DFT results

| crystal | space group | method | remark | result |
|---|---|---|---|---|
| body-centered cubic palladium | - | GFN1-xTB (tight binding) | - | unit-cell volume 31.57 Å³; number of atoms in the cell 2; volume per atom 15.79 Å³ |
| Al4NAs2Sb | I-4 | PET-MAD-S 1.6 (machine-learned potential) | - | conventional cell volume 323.0 Å³; number of formula units Z 2 |
| Ag3VO4 | P-421c | r2SCAN | - | volume of the conventional unit cell 226.9 Å³; number of formula units Z 2 |
| La2OSeF2 | R-3m | r2SCAN+rVV10 | - | unit cell volume (hexagonal axes) 658.9 Å³; number of atoms in the cell 36 |
| Ra6AgS5 | Cmcm, no. 63 | r2SCAN+rVV10 | - | cell volume (Z = 4) 1737 Å³; volume per atom 36.19 Å³ |
| FeCoPtNi | Pmmm, no. 47 | PET-OMat-S (machine-learned potential) | - | unit cell volume (Z = 1) 49.57 Å³ |
| NaYO2 | C2/c | r2SCAN | - | cell volume 433.9 Å³; number of atoms in the cell 32 |
| UPdAu4 | F-43m, no. 216 | SevenNet-0 (machine-learned potential) | - | volume of the unit cell 478.3 Å³; number of atoms in the cell 24 |
| Mg2Ge4S3Se3 | Cm | HSE06 | - | conventional cell volume 506.5 Å³; number of atoms in the cell 24; volume per atom 21.10 Å³ |
| Er2Co2Pb | Cmmm | r2SCAN | - | cell volume (Z = 2) 207.3 Å³; volume per atom 20.73 Å³ |
| USbAsO6 | Cm | r2SCAN+D3(BJ) | - | volume of the conventional unit cell (18 atoms) 256.8 Å³ |
| alpha-lead fluoride | Pnma, no. 62 | r2SCAN | - | unit cell volume 190.6 Å³; number of atoms in the cell 12 |
| magnesium germanium nitride | P3m1, no. 156 | r2SCAN | - | volume of the unit cell 47.75 Å³; number of atoms in the cell 4 |
| ordered In0.5Al0.5N | R-3m, no. 166 | PBEsol | - | cell volume (hexagonal axes, 12 atoms) 125.0 Å³ |
| CsRb2LaI6 | R3, no. 146 | mBEEF | - | conventional cell volume (hexagonal axes) 1725 Å³; number of atoms in the cell 30 |
| PbZn3S4 | P-43m, no. 215 | MACE-MPA-0 (machine-learned potential) | - | unit cell volume 189.0 Å³; number of formula units Z 1; volume per atom 23.63 Å³ |
| theta-Al2O3 | C2/m | SevenNet-0 (machine-learned potential) | - | volume of the unit cell (20 atoms) 192.9 Å³; volume per atom 9.645 Å³ |
| Nb4AlC2 | R-3m, no. 166 | HSEsol | - | volume of the conventional unit cell (hexagonal axes, Z = 3) 296.1 Å³ |
| Ta4Te5Se3 | Cm, no. 8 | HSE06+D3(BJ) | - | unit cell volume 550.6 Å³; number of formula units Z 2 |
| defect chalcopyrite CdGa2Te4 | I-4 | MS2 | - | cell volume 447.6 Å³; number of atoms in the cell 14; volume per atom 31.97 Å³ |
| K2Sn(AsO4)2 | P-3, no. 147 | r2SCAN | - | volume of the conventional unit cell (13 atoms) 213.5 Å³ |
| TiW2TaCo8 | P3m1, no. 156 | EAM (force field) | - | cell volume V (Z = 1) 155.1 Å³ |
| RbSiH2 | C2 | r2SCAN+D3(BJ)-ATM | - | unit cell volume 375.8 Å³; number of formula units Z 4; volume per atom 23.49 Å³ |
| WTi3Si4 | Pmm2 | PET-MAD-S 1.6 (machine-learned potential) | - | cell volume 116.9 Å³; number of atoms in the cell 8 |
| Nb7Ge3 | I4/mcm, no. 140 | r2SCAN | - | unit cell volume (160 atoms) 2757 Å³ |
| C10H8BrNO2S | P-1, no. 2 | SevenNet-0+D3(BJ) (machine-learned potential) | doubtful: it relaxed to a cell whose proportions differ from the given one's by over 8% | volume of the conventional unit cell (46 atoms) 535.9 Å³; volume per atom 11.65 Å³ |
| MgVOs2C4 | P4mm | PET-OMAD-S (machine-learned potential) | - | unit cell volume (Z = 1) 91.46 Å³ |
| Ca2NiPtN | P4/mmm | r2SCAN | - | cell volume 86.45 Å³; number of atoms in the cell 5 |
| Sr3Sb2P | P-62m, no. 189 | r2SCAN | - | cell volume V 413.0 Å³; number of formula units Z 2 |
| Ge2Si2C | R3m, no. 160 | MACE-MPA-0 (machine-learned potential) | - | conventional cell volume (hexagonal axes) 517.7 Å³; number of formula units Z 6 |
| Hf4CN | Cmmm, no. 65 | r2SCAN | - | cell volume V (Z = 2) 189.7 Å³; volume per atom 15.81 Å³ |
| LaNiO3 | Imma, no. 74 | HSE12s | - | unit cell volume 218.2 Å³; number of formula units Z 4 |